Calculated properties

When rhombohedral Sr2BiSbO6 (space group R-3) (external pressure of 4 GPa) is calculated with DFT (r2SCAN), the static k value is 26.8.
We ran SOGGA on Lu2NiZn (space group Fm-3m) and found that its C44 is 47.26 GPa, its Drude plasma energy ħω_p averaged over directions is 4.519 eV, its direction-averaged ρλ is 13.51 10⁻¹⁶ Ω m², its VRH Poisson's ratio is 0.293, its isotropic aggregate VP is 3.736 km s⁻¹ and its speed of sound (shear waves, polycrystal) is 2.020 km s⁻¹.
When rhombohedral RbIn(SeO4)2 (space group R-3) is calculated with DFT (r2SCAN), the average phonon frequency of the Rb atoms is 65 1/cm, the average phonon frequency of the In atoms is 163 1/cm, the average phonon frequency of the Se atoms is 338 1/cm and the average phonon frequency of the O atoms is 444 1/cm.
We ran DFT (LDA) on monoclinic GaAlBSbP2 (space group C2) and found that its energy relative to the composition-weighted average of GaAlBP3 and GaAlBSb3 in their Imm2 forms is 71.21 meV/atom.
When the (100) surface of Fe2MnSi (space group Fm-3m) is calculated with DFT (r2SCAN), the surface formation energy is 2.23 J m⁻².
When tetragonal Sc5Bi4 (space group I4/m) is calculated with r2SCAN+rVV10, the DOS at the Fermi level is 0.48 per eV per atom.
When monoclinic PbSCl (space group C2/m) is calculated with r2SCAN+rVV10, the principal component of the electric field gradient at the lead site is 6.96 ×10²¹ V/m², the Pb-site field-gradient asymmetry parameter is 0.25, the principal component of the electric field gradient at the sulfur site is 23.2 ×10²¹ V/m², the S-site field-gradient asymmetry parameter is 0.02, the modulus of the sulfur nuclear quadrupole coupling e²Qq/h is 38.9 MHz and the maximum sulfur nuclear quadrupole resonance (NQR) frequency is 19.5 MHz.
When orthorhombic V6Cr5Ga (space group Immm) is calculated with hybrid DFT (HSE06), the calculated bandgap energy is 0.00 eV.
When orthorhombic Rb2MgTe2 (space group Ibam) is calculated with DFT (r2SCAN), the cell volume per atom is 41.2 A^3/atom.
We ran PET-OMat-S (machine-learned potential) on Be2SnSiAs4 (space group I-4) (+1.6% biaxial strain in the (110) plane) and found that its softest optical mode frequency at q = 0 (negative if unstable) is 93.66 1/cm.
We ran r2SCAN+D3(BJ) on triclinic As3P (space group P-1) (remark: doubtful: the gap is so narrow that the bands may be crossed or inverted) and found that its calculated direct band gap is 0.041 eV.
We ran r2SCAN+rVV10 on triclinic SrSn4Te6 (space group P1) and found that its hole effective mass at 10° from the normal to the bc plane is 0.29 m_e, its m*h (26° off [01−1]) is 0.84 m_e and its m*h (5° off [011]) is 0.93 m_e.
When orthorhombic KBi(SO4)Cl2 (space group P212121) is calculated with DFT (r2SCAN), the K 3p orbital occupancy per atom is 6.0, the DOS-weighted average of E − E_VBM over occupied K 3p states is -10.90 eV, the Bi 6s orbital occupancy per atom is 1.9, the DOS-weighted average of E − E_VBM over occupied Bi 6s states is -8.10 eV, the Bi 6p orbital occupancy per atom is 1.4 and the DOS-weighted average of E − E_VBM over occupied Bi 6p states is -3.03 eV.
We ran DFT (r2SCAN) on wurtz-stannite AgCd2GaS4 (under biaxial strain of -4.5% in the (001) plane) and found that its reciprocal of the direction-averaged inverse hole effective mass is 0.489 m_e, its ΔE vs. the undeformed cell is 30.71 meV/atom and its direction-averaged in-plane stress σip (positive for tension) is -4.517 GPa.
When tetragonal Fr2PdCl5 (space group P4/mmm) is calculated with r2SCAN+rVV10, the average self-force constant of Fr is 31 N/m, the average self-force constant of Pd is 258 N/m and the average self-force constant of Cl is 70 N/m.
We ran DFT (r2SCAN) on tetragonal Hf4Ni15Ga (space group P4/mmm) and found that its saturation magnetization is 0.012 T and its spin polarisation P(EF) is -61 %.
When Sr2Pd6GaP (space group R-3m) is calculated with DFT (r2SCAN), the cell volume per atom is 20.3 A^3/atom.
We ran DFT (r2SCAN) on a (111)-oriented surface of cubic Co3CdN (space group Pm-3m) (terminated by N over Co3Cd) and found that its work function Φ is 4.67 eV.
When hexagonal Ti5Sn3Se (space group P63/mcm) is calculated with DFT (r2SCAN), the optical dielectric constant (real part, 633 nm) is 2.0 and the imaginary part of the dielectric constant at a wavelength of 633 nm is 17.
We ran r2SCAN with HSE06 band edges on F replacing S in defect chalcopyrite zinc gallium sulfide (space group I-4) and found that its emission linewidth at room temperature for hole capture by the -1 charge state is 0.62 eV.
When monoclinic Zn3CdO2S2 (space group C2) is calculated with r2SCAN+D3(BJ), the cell volume per atom is 16.1 A^3/atom.
We ran r2SCAN+rVV10 on amorphous Sb9As7Se84 (remark: a learned potential made the glass) and found that its specific heat capacity in the harmonic approximation at 500 K is 0.297 kJ/(kg K) and its specific heat capacity in the harmonic approximation at 600 K is 0.299 kJ/(kg K).
When triclinic Ba2PaOsO8 (space group P-1) is calculated with r2SCAN shifted to the HSE06 gap, the calculated absorption onset energy minus bandgap is 0.31 eV, the absorption threshold for vertical transitions at α = 10 μm⁻¹ is 2.10 eV and the theoretical maximum power conversion efficiency of a 0.5 μm thick solar cell from direct absorption is 15.0 %.
We ran DFT (LDA) on AlGaP2O8 (space group C2) and found that its ΔEf is -2.71 eV per atom.
We ran HSE06+SOC on the interface of Ge with ZnMgS (Zn fraction 0.0625) on a (110) Ge substrate (remark: this method failed a lab check: barrier for electrons) and found that its conduction band offset of the second layer with respect to the first layer is 0.468 eV.
We ran DFT (r2SCAN) on cubic YbSiO3 (space group Pm-3m) and found that its O 2p orbital occupancy per atom is 4.6 and its occupied O 2p band center relative to the Fermi level is -7.87 eV.
When monoclinic BaCrSeO6 (space group C2) is calculated with DFT (r2SCAN), the elastic constant C11 is 245 GPa, the elastic constant C12 is 100 GPa, the elastic constant C13 is 56.9 GPa, the elastic constant C22 is 223 GPa, the elastic constant C23 is 52.9 GPa and the elastic constant C33 is 141 GPa.
When cubic Fr2AgAmI6 (space group Fm-3m) is calculated with r2SCAN+rVV10, the density of states at the Fermi energy including spin-orbit interaction is 0.59 per eV per atom.
We ran GW (G0W0@r2SCAN) on AgAlP2Se6 (space group C2) and found that its calculated minimum vertical gap between the valence and conduction bands is 2.45 eV, its Z factor at the valence band edge is 0.77, its spectral weight of the quasiparticle peak at the CBM is 0.79, its bandgap calculated with spin–orbit coupling (SOC) is 2.17 eV and its calculated direct band gap with SOC is 2.42 eV. Measurements on AgAlP2Se6 (monoclinic) find a band gap of 2.42 eV.
When tetragonal La6AgIn (space group I4/mmm) is calculated with DFT (r2SCAN), the volume-specific absorption cross-section σ_abs/V of a small sphere in H₂O (400–700 nm) is 17 μm²/μm³ and the volume-specific absorption cross-section σ_abs/V of a small sphere in H₂O (700–1350 nm) is 3.4 μm²/μm³.
We ran r2SCAN+rVV10 on triclinic K2RaBr6 (space group P-1) and found that its average electron effective mass is 5.70 m_e.
We ran DFT (r2SCAN) on orthorhombic ZrNiAs (space group Pnma) and found that its modulus of rigidity is 76 GPa and its modulus of elasticity in tension is 200 GPa.